First-principles data

Task: estimate the rVV10 result for Pt4S5Se3 (space group Pm).
Answer: cell volume V (12 atoms) 242.3 Å³